r²SCAN run on RuW₂B₂ (Pnnm, orthorhombic) finished: nearest neighbours (B–B) = 1.86 Å, nearest neighbours (Ru–B) = 2.18 Å, nearest neighbours (W–B) = 2.29 Å
r2SCAN+rVV10 run on Rh₂Te₂IBr (Cm, monoclinic), at 600 K finished: frequency below which heat is carried in 100 nm grains (50%) = 50 cm-1, frequency below which heat is carried in 100 nm grains (90%) = 82 cm-1